Calculations on the Zn_Se defect in rhombohedral Mg4ZnSe5 [No. 160] (3a site at (0, 0, 0.95)) with r2SCAN+rVV10 with HSE06 band edges (remark: further charges may be stable) yield a (2+/0) level relative to the valence band maximum of 2.04 eV and a (2+/0) level's depth below the conduction band minimum of 1.01 eV. With DD-RSH-CAM, we obtain for the v_Ag defect in tetragonal AgZn2GaO4 [No. 121] (remark: further charges may be stable) a (0/-) level relative to the valence band maximum of 1.09 eV and a (0/-) level's depth below the conduction band minimum of 1.62 eV. Calculations on the H_i defect in orthorhombic Ti3Sn7O20 [No. 65] with r2SCAN with HSE06 band edges (remark: further charges may be stable) yield a (+/0) level relative to the valence band maximum of 3.18 eV and a (+/0) level's depth below the conduction band minimum of 0.52 eV. Calculations on the Ni_Li defect in orthorhombic LiTaO3 [No. 62] with DD-RSH-CAM (remark: further charges may be stable) yield a (3+/2+) level relative to the valence band maximum of 0.06 eV, a (3+/2+) level's depth below the conduction band minimum of 5.37 eV, a (2+/+) level relative to the valence band maximum of 0.88 eV and a (2+/+) level's depth below the conduction band minimum of 4.55 eV.